Task: estimate the r2SCAN+rVV10 result for the (102) surface plane of tetragonal NbCuF₆ (space group P4₂/mcm).
Answer: surface ionisation energy 6.0 eV

Q: What does r2SCAN give for orthorhombic CoRhRu (space group Pmm2)?
A: The N(E) within ~0.4 eV of EF is 1.028 states/eV per atom, the spin polarization ratio near the Fermi energy is -26.62 % and the maximum local spin moment is 2.061 μ_B.

Q: What does r2SCAN shifted to the HSE06 gap give for monoclinic NbEu₂Li₃N₄ (space group C2/c)?
A: The theoretical excess of the optical onset over the energy gap is 0.06 eV, the E_onset (direct absorption, α = 10/μm) is 1.97 eV, the direct absorption coefficient at 589 nm is 17 per μm and the photovoltaic efficiency limit of a 0.5 μm film from direct optical transitions is 25.8 %.

Q: What does r2SCAN give for Ba2RuO5(OH) (space group Cm)?
A: The nearest-neighbour O–H distance is 0.97 angstrom, the nearest-neighbour Ru–O distance is 1.78 angstrom and the nearest-neighbour Ba–O distance is 2.66 angstrom.

Q: What does r2SCAN give for the (112̄2) surface plane of hexagonal Co₃U₂Si (space group P6₃/mmc)?
A: The electron work function is 3.6 eV.

Task: estimate the r2SCAN+rVV10 with HSE06 band edges result for a magnesium-on-aluminum substitution in tetragonal Al₂BaTe₄ (space group P4/nbm) (2d site at (0.75, 0.25, 0.5)) (remark: further charges may be stable).
Answer: (1-/0) CTL above the VBM 0.38 eV and (1-/0) CTL below the CBM 1.87 eV

Task: estimate the PET-OMAD-S (machine-learned potential) result for rhombohedral Al₅N₃PAs (space group R3m).
Answer: E_f -0.7 eV/atom

Q: What does r2SCAN give for orthorhombic ZnNi₃B (space group Pmma)?
A: The unscreened plasma frequency is 4.25 eV, the square root of the mean-square Fermi velocity is 4.15 ×10⁵ m/s, the ρ0 × λ is 12.6 ×10⁻¹⁶ Ω m², the smallest principal plasma frequency is 3.42 eV, the plasma frequency along the direction where it is highest is 5.16 eV and the best-axis ρλ is 8.70 ×10⁻¹⁶ Ω m².